Calculated properties

Ti3Au (P4/mmm, #123), lattice fixed to that of Ti3Cu by LDA (VWN) → density of states N(E) averaged over approximately EF ± 0.2 eV 0.912 states/eV per atom, mean magnitude of the group velocity on the Fermi surface 2.195 10⁵ m/s
Fe5Al3 (Im-3m, #229) by HSE06 hybrid DFT → density of states N(E) averaged over approximately EF ± 0.2 eV 0.218 states/eV per atom, spin polarization around the Fermi energy 4.36 %, largest on-site spin moment 3.020 μ_B
BaIrNiCu (R3m), +1.6% biaxial strain in the (0001) plane, other dimensions held by r2SCAN meta-GGA → density of states N(E) averaged over approximately EF ± 0.2 eV 0.591 states/eV per atom, mean magnitude of the group velocity on the Fermi surface 2.779 10⁵ m/s, energy relative to the unstrained structure 9.977 meV atom⁻¹, avg. in-plane stress (+ = tension) 4.581 GPa
ordered In0.5Ga0.5Sb (P4/mmm, #123), +1% axial strain in the [110] direction by DFT-LDA → density of states N(E) averaged over approximately EF ± 0.2 eV 0.593 states/eV per atom, mean magnitude of the group velocity on the Fermi surface 8.614 10⁵ m/s
CaPtTe (I4_1md, #109) by DFT (PBEsol) → density of states N(E) averaged over approximately EF ± 0.2 eV 0.339 states/eV per atom, Hill shear modulus 15.98 GPa, E_Hill 44.80 GPa, C11 96.57 GPa, C12 49.97 GPa, C13 66.04 GPa
ordered Sn0.375Ge0.375Si0.25 (R3m, #160) by r2SCAN meta-GGA → density of states N(E) averaged over approximately EF ± 0.2 eV 0.133 states/eV per atom
Pt5PbP (P4/mmm, #123), (110) biaxial strain, ε = -2.4% by DFT (PBEsol) → density of states N(E) averaged over approximately EF ± 0.2 eV 0.437 states/eV per atom, energy relative to the unstrained structure 23.09 meV atom⁻¹, avg. in-plane stress (+ = tension) -9.214 GPa
HfZrMoTe6 (P3m1, #156) by HSE12+SOC (remark: doubtful: the run may have ended in a false, metastable or unconverged electronic or spin state) → density of states N(E) averaged over approximately EF ± 0.2 eV 0.157 states/eV per atom
Ta3Nb4 (I4/mmm, #139), (110) biaxial strain, ε = +0.75% by HSE06 hybrid DFT → density of states N(E) averaged over approximately EF ± 0.2 eV 1.151 states/eV per atom, energy relative to the unstrained structure 0.553 meV atom⁻¹, avg. in-plane stress (+ = tension) 0.979 GPa
ZrAl5C4 (P3m1, #156) by SCAN → density of states N(E) averaged over approximately EF ± 0.2 eV 0.289 states/eV per atom
Y4PtAl3 (Pmm2, #25) by LAK → density of states N(E) averaged over approximately EF ± 0.2 eV 0.687 states/eV per atom
Ta2CrFe (Fm-3m, #225), (001) plane strained biaxially by +3%, remaining dimensions unchanged by DFT-LDA → density of states N(E) averaged over approximately EF ± 0.2 eV 0.593 states/eV per atom, mean magnitude of the group velocity on the Fermi surface 2.703 10⁵ m/s, energy relative to the unstrained structure 45.57 meV atom⁻¹, avg. in-plane stress (+ = tension) 16.71 GPa
MgLaPdAg (R3m), (11-20) surface, 4.6 Å film by HSE06 hybrid DFT → density of states N(E) averaged over approximately EF ± 0.2 eV 0.301 states/eV per atom
WP4(001) (C2/c, #15), film 8.1 angstroms in thickness by HSE06 hybrid DFT → density of states N(E) averaged over approximately EF ± 0.2 eV 0.335 states/eV per atom
VSnS2Se2 (C2/m) by r2SCAN+rVV10 → density of states N(E) averaged over approximately EF ± 0.2 eV 0.334 states/eV per atom, spin polarization around the Fermi energy 68.50 %, largest on-site spin moment 1.309 μ_B
LaTaGe (P4/nmm, #129) by DFT (PBEsol) → density of states N(E) averaged over approximately EF ± 0.2 eV 0.693 states/eV per atom, Hill shear modulus 25.64 GPa, E_Hill 69.60 GPa, C11 123.8 GPa, C12 105.6 GPa, C13 44.39 GPa
Ag2TiN2 (P-3m1, #164) by WC → density of states N(E) averaged over approximately EF ± 0.2 eV 0.247 states/eV per atom
Sn2Zr2O (P4/mmm, #123) by BEEF-vdW → density of states N(E) averaged over approximately EF ± 0.2 eV 0.755 states/eV per atom
Ta6FeP2 (P-62m, #189), strained +2.25% in shear between [1-100] and [11-20] by r2SCAN+SOC → density of states N(E) averaged over approximately EF ± 0.2 eV 0.641 states/eV per atom, energy relative to the unstrained structure 2.530 meV atom⁻¹, tangential stress 2.342 GPa
Mg4TiAg (P4/mmm, #123), lattice fixed to that of Mg4ScAg by r2SCAN+rVV10 → density of states N(E) averaged over approximately EF ± 0.2 eV 0.623 states/eV per atom
HfTi3C3Si (R3m, #160) by r2SCAN meta-GGA → density of states N(E) averaged over approximately EF ± 0.2 eV 0.270 states/eV per atom
Sc4RhAu2Ga (R-3m, #166), at p = 1.5 GPa by r2SCAN meta-GGA → density of states N(E) averaged over approximately EF ± 0.2 eV 0.584 states/eV per atom
Ba2HfFeO6 (Fm-3m, #225) by DFT (PBEsol) → density of states N(E) averaged over approximately EF ± 0.2 eV 0.402 states/eV per atom, spin polarization around the Fermi energy -99.88 %, Hill shear modulus 110.2 GPa, E_Hill 274.5 GPa, C11 331.5 GPa, C12 104.1 GPa
Sn5C4O (R-3m, #166) by r2SCAN+D3(BJ)-ATM → density of states N(E) averaged over approximately EF ± 0.2 eV 0.189 states/eV per atom